{"compound": "Ga(OH)2F", "space_group": "P2_12_12_1, no. 19", "system": "(100) facet, against: InP", "method": "r²SCAN+rVV10", "remark": "about 0.6 eV more on a face of like energy", "surface semi-local DFT ionization potential (IP) [eV]": 8.55, "surface χ (semilocal DFT) [eV]": 3.79}
{"compound": "LiBaTeF", "space_group": "P4/nmm, no. 129", "system": "(102) facet, against: InP", "method": "r²SCAN+rVV10", "surface semi-local DFT ionization potential (IP) [eV]": 4.55, "surface χ (semilocal DFT) [eV]": 1.51}
{"compound": "C2N2", "space_group": "Pbca, no. 61", "system": "(100) facet, atoms: as cut, against: Si", "method": "r²SCAN+rVV10", "surface semi-local DFT ionization potential (IP) [eV]": 9.94, "surface χ (semilocal DFT) [eV]": 5.10}
{"compound": "Ag2HgSiSe4", "space_group": "I-4, no. 82", "system": "(001) facet", "method": "r²SCAN+rVV10", "remark": "from the mean of two faces 0.9 eV apart; a learned potential puts a cut that couldn't be used 0.13 J/m² lower", "surface semi-local DFT ionization potential (IP) [eV]": 4.97, "surface χ (semilocal DFT) [eV]": 4.18}
{"compound": "KDyO2", "space_group": "R-3m, no. 166", "system": "(10-14) facet, atoms: as cut", "method": "r²SCAN+rVV10", "remark": "4f levels left out", "surface semi-local DFT ionization potential (IP) [eV]": 4.92, "surface χ (semilocal DFT) [eV]": 0.49}
{"compound": "PbFCl-type PbIF", "system": "(100) facet, atoms: as cut, against: water", "method": "r²SCAN+rVV10", "surface semi-local DFT ionization potential (IP) [eV]": 5.64, "surface χ (semilocal DFT) [eV]": 3.50}
{"compound": "Cs2MgO2", "space_group": "Ibam", "system": "(010) surface", "method": "r²SCAN", "surface semi-local DFT ionization potential (IP) [eV]": 1.81, "surface χ (semilocal DFT) [eV]": -0.75}